monoclinic C₆H₁₀Cl₂N₂ in C2/c
functional: r²SCAN+rVV10 shifted to the HSE06 gap
principal index of refraction at λ = 589 nm with vibration direction 20° from c: 1.61
refractive index n along [010] at λ = 589 nm: 1.83
n (λ = 589 nm, E at 14° to a): 1.85

tetragonal GaRu₂Ti₃ in P4/mmm
functional: HSE06
enthalpy of formation: -0.76 eV per atom

triclinic Zn₅AlSeTe₅ in P1, short dopant–dopant distance
functional: r²SCAN
shortest Al–Al distance: 2.538 angstrom

tetragonal Fe₂NbHf in P4/mmm
functional: r²SCAN
Fermi-level DOS including spin-orbit effects: 0.68 per eV per atom
cohesion energy calculated with SO coupling: 5.44 eV per atom